La₃Al₂VO₉ (lanthanum aluminum vanadium oxide) (C2/m) by r²SCAN+U → energy above hull (E_hull) 24 meV per atom, volumetric mass density 6.56 g/cm3
C5H7N3O2S (P21/c) by r²SCAN+rVV10 → energy above hull (E_hull) 392 meV per atom, atomisation energy per atom 4.42 eV/atom, volumetric mass density 1.61 g/cm3
KNpPuBr6 (P-31c) by r²SCAN+U → energy above hull (E_hull) 20 meV per atom, volumetric mass density 4.68 g/cm3
CuGaF₅ (copper gallium fluoride) (Immm) by r²SCAN+U → energy above hull (E_hull) 54 meV per atom, volumetric mass density 4.42 g/cm3
AgZn(SeO₄)₂ (C2/m) by r2SCAN meta-GGA → energy above hull (E_hull) 17 meV per atom, atomisation energy per atom 3.43 eV/atom, volumetric mass density 4.79 g/cm3
CuAl₅S₈ thiospinel by r2SCAN meta-GGA → energy above hull (E_hull) 0.0 meV per atom, atomisation energy per atom 4.43 eV/atom, volumetric mass density 3.06 g/cm3 [experiment: Cu0.5Al2.5S4 (alloy, spinel, Fd-3m): density 3.06 g/cm³ (X-ray density)]
Cs₂AmO₂F₄ (C2/m) by r2SCAN meta-GGA → energy above hull (E_hull) 0.0 meV per atom, atomisation energy per atom 4.29 eV/atom, volumetric mass density 5.65 g/cm3, heat of formation with spin-orbit effects included -2.939 eV/atom
SnTe2S6 (C2/m) by r²SCAN+rVV10 → energy above hull (E_hull) 63 meV per atom, atomisation energy per atom 3.10 eV/atom, volumetric mass density 4.29 g/cm3, heat of formation with spin-orbit effects included -0.100 eV/atom
TlLaCr₂O₈ (thallium lanthanum chromium oxide) (P4/nnc) by r2SCAN meta-GGA → energy above hull (E_hull) 0.0 meV per atom, atomisation energy per atom 5.22 eV/atom, volumetric mass density 5.19 g/cm3, heat of formation with spin-orbit effects included -2.223 eV/atom
Ca2MnTaO6 (P21/c) by r²SCAN+U → energy above hull (E_hull) 6 meV per atom, volumetric mass density 5.86 g/cm3, heat of formation with spin-orbit effects included -3.086 eV/atom [experiment: CaMn0.5Ta0.5O3 (alloy, orthorhombic perovskite, Pnma): density 5.811 g/cm³ (X-ray density)]
K3MgV2F9 (P-3m1) by r²SCAN+U → energy above hull (E_hull) 0.0 meV per atom, volumetric mass density 3.37 g/cm3
K₂Mo₃O₁₀ (potassium molybdenum oxide) (C2/c) by r2SCAN meta-GGA → energy above hull (E_hull) 8 meV per atom, atomisation energy per atom 5.34 eV/atom, volumetric mass density 3.58 g/cm3 [experiment: density 3.6 g/cm³ (single crystal, experimental density, direct density measurement)]
LiBiCuO₃ (lithium bismuth copper oxide) (P1̄) by r2SCAN meta-GGA → energy above hull (E_hull) 54 meV per atom, atomisation energy per atom 3.98 eV/atom, volumetric mass density 6.80 g/cm3, heat of formation with spin-orbit effects included -1.207 eV/atom
CuCd(SeO₃)₂ (P2₁/c) by r2SCAN meta-GGA → energy above hull (E_hull) 0.0 meV per atom, atomisation energy per atom 3.67 eV/atom, volumetric mass density 4.99 g/cm3
C₁₂H₉BrN₂ (P1̄) by r²SCAN+rVV10 → energy above hull (E_hull) 219 meV per atom, atomisation energy per atom 5.21 eV/atom, volumetric mass density 1.76 g/cm3
InSiS3 (P-31m) by r²SCAN+rVV10 → energy above hull (E_hull) 0.0 meV per atom, atomisation energy per atom 4.07 eV/atom, volumetric mass density 3.63 g/cm3
KCrP₂Se₄S₃ (C2) by r²SCAN+rVV10 → energy above hull (E_hull) 4 meV per atom, atomisation energy per atom 3.49 eV/atom, volumetric mass density 3.40 g/cm3
KMg₂FeAlSi₃O₁₂ (P1) by r²SCAN+U → energy above hull (E_hull) 33 meV per atom, volumetric mass density 3.05 g/cm3
SrLa3VO8 (Cmcm) by r2SCAN meta-GGA → energy above hull (E_hull) 0.0 meV per atom, atomisation energy per atom 6.60 eV/atom, volumetric mass density 5.38 g/cm3
Cs₂UTe₄ (cesium uranium telluride) (I4/mmm) by r²SCAN+rVV10 → energy above hull (E_hull) 120 meV per atom, atomisation energy per atom 3.48 eV/atom, volumetric mass density 5.18 g/cm3, heat of formation with spin-orbit effects included -1.000 eV/atom
C₈H₂₃AgN₂O₅ (P1̄) by r²SCAN+rVV10 → energy above hull (E_hull) 72 meV per atom, atomisation energy per atom 4.13 eV/atom, volumetric mass density 1.76 g/cm3
Ba₃Al₂N₄ (barium aluminum nitride) (Pnna) by r2SCAN meta-GGA → energy above hull (E_hull) 0.0 meV per atom, atomisation energy per atom 4.73 eV/atom, volumetric mass density 5.44 g/cm3 [experiment: density 5.457 g/cm³ (orthorhombic, single crystal, calculated from lattice parameters)]
InI₂Br (P1̄) by r²SCAN+rVV10 → energy above hull (E_hull) 3 meV per atom, atomisation energy per atom 2.50 eV/atom, volumetric mass density 5.08 g/cm3, heat of formation with spin-orbit effects included -0.735 eV/atom
Mn(OH)F (R3m) by r²SCAN+U+rVV10 → energy above hull (E_hull) 25 meV per atom, volumetric mass density 3.37 g/cm3
Cs₂TlPaF₈ (cesium thallium protactinium fluoride) (I4̄m2) by r2SCAN meta-GGA → energy above hull (E_hull) 19 meV per atom, atomisation energy per atom 4.84 eV/atom, volumetric mass density 5.55 g/cm3, heat of formation with spin-orbit effects included -3.430 eV/atom
YAgMnCl6 (P-31c) by r²SCAN+U+rVV10 → energy above hull (E_hull) 15 meV per atom, volumetric mass density 3.47 g/cm3
GaO (Immm) by r2SCAN meta-GGA → energy above hull (E_hull) 73 meV per atom, atomisation energy per atom 4.54 eV/atom, volumetric mass density 5.32 g/cm3
BaCa₂MnSe₄ (barium calcium manganese selenide) (Cmcm) by r²SCAN+rVV10 → energy above hull (E_hull) 34 meV per atom, atomisation energy per atom 4.59 eV/atom, volumetric mass density 4.46 g/cm3
MnCr₂TeO₈ (Cmmm) by r²SCAN+U → energy above hull (E_hull) 36 meV per atom, volumetric mass density 5.65 g/cm3, heat of formation with spin-orbit effects included -1.846 eV/atom
BaCu2HfSe4 (I222) by r²SCAN+rVV10 → energy above hull (E_hull) 127 meV per atom, atomisation energy per atom 4.64 eV/atom, volumetric mass density 5.97 g/cm3, heat of formation with spin-orbit effects included -1.143 eV/atom
Ca₅PuN₄ (calcium plutonium nitride) (C2/m) by r2SCAN meta-GGA → energy above hull (E_hull) 46 meV per atom, atomisation energy per atom 4.35 eV/atom, volumetric mass density 4.35 g/cm3, heat of formation with spin-orbit effects included -1.069 eV/atom
Na2O2 (P-62m) by r2SCAN meta-GGA → energy above hull (E_hull) 0.0 meV per atom, atomisation energy per atom 3.16 eV/atom, volumetric mass density 2.67 g/cm3 [experiment: density 2.6 g/cm³ (hexagonal)]